DFT results

Task: estimate the r2SCAN+U result for LiLa4NiO8(131) surface (space group Cmmm) (half a plane of O termination above 2 La).
Answer: moment within spheres of topmost atoms (Ni) 0.93 μB

Q: What does DFT-r2SCAN give for trigonal Cr5S6(10-10) surface (Cr3S4 termination above Cr4S4)?
A: The moment within spheres of topmost atoms (Cr) is 3.14 μB.